First-principles data

| formula | symmetry | functional | DMFT spectral gap in the paramagnetic state [eV] | DMFT mass enhancement | Sommerfeld constant per formula unit calculated within DMFT [mJ/(mol K²)] | maximum instantaneous local moment along a single axis (DMFT) [μB] | largest long-lived local moment of the paramagnet along a single axis from dynamical mean-field theory [μB] |
|---|---|---|---|---|---|---|---|
| hexagonal Pd6Cu7 intermetallic | P63/mmc, No. 194 | r2SCAN+DMFT at 600 K with a fixed double counting, paramagnetic | 0.0 | 1.00 | 5.3 | 0.55 | 0.00 |